Computed values

When Au4Co3IrTe8 in R-3m is calculated with SevenNet-l3i5 (machine-learned potential), the conventional cell volume (hexagonal axes, 48 atoms) is 1244 Å³ and the volume per atom is 25.91 Å³.
When Ba2CaReS6 in I4/m is calculated with PBEsol, the conventional cell volume (20 atoms) is 478.0 Å³.
We ran r2SCAN on Y2NiZnSi2 in Pmm2 and found that its conventional cell volume (6 atoms) is 113.7 Å³.
We ran r2SCAN on BaIn2Al2 in I4/mmm and found that its conventional cell volume (Z = 2) is 267.1 Å³.
When calcite-type NiCO3 is calculated with PET-OMATPES (a learned potential that was trained on r2SCAN), at its own relaxed structure and not DFT's, the conventional cell volume (hexagonal axes, Z = 6) is 266.4 Å³ and the volume per atom is 8.880 Å³.
We ran PBEsol on ZnCdAl4O8 in F-43m and found that its conventional cell volume is 562.7 Å³ and its number of atoms in the cell is 56.
When Ba5IrGa5 in P-6m2 is calculated with r2SCAN, the conventional cell volume (11 atoms) is 318.3 Å³.
We ran PBEsol on CaZr2NbIn2 in P4/mmm and found that its conventional cell volume (6 atoms) is 135.8 Å³.
We ran r2SCAN+SOC on ZrGa2Al3 in C2/c and found that its conventional cell volume (24 atoms) is 406.4 Å³.
We ran PBEsol on Nb3Ru in Pm-3n and found that its conventional cell volume is 132.9 Å³, its number of atoms in the cell is 8 and its volume per atom is 16.61 Å³.
We ran PET-OMat-S (machine-learned potential) on Sc2S2Se in I-4m2 and found that its conventional cell volume (10 atoms) is 245.3 Å³.
When CaCu4As3 in P4/mmm is calculated with r2SCAN, the conventional cell volume (Z = 1) is 133.4 Å³.